Simulation summary

| Crystal | Symmetry | Method | Result |
|---|---|---|---|
| HfTiSi2 | P21/m | MACE-MPA-0 (machine-learned potential) | volume of the unit cell 128.1 Å³; number of formula units Z 2 |
| Sc$_2$ON | P6$_3$/mmc, #194 | DFT (r2SCAN) | volume of the unit cell (Z = 2) 90.72 Å³ |
| Na2TiO3 | Cmc21 | DFT (r2SCAN) | volume of the unit cell (24 atoms) 345.8 Å³ |
| ordered Sc$_2$Se$_{1.5}$S$_{1.5}$ | C2/m, #12 | rev-vdW-DF2 | volume of the unit cell 448.5 Å³; number of atoms in the cell 20; volume per atom 22.42 Å³ |
| Ca$_2$AuP$_2$ | P4/mbm, #127 | DFT (r2SCAN) | volume of the unit cell (Z = 2) 206.7 Å³; volume per atom 20.67 Å³ |
| ordered Hf$_{0.5}$Ti$_{1.5}$Zr$_2$N | Fmmm, #69 | hybrid DFT (HSE06) | volume of the unit cell 673.2 Å³; number of atoms in the cell 40 |
| Ba$_3$Sr$_2$SnS$_6$ | C2, #5 | MACE-MPA-0 (machine-learned potential) | volume of the unit cell (24 atoms) 736.8 Å³ |
| MnPS$_3$ | C2/m, #12 | DFT (LDA) | volume of the unit cell 370.0 Å³; number of atoms in the cell 20; volume per atom 18.50 Å³ |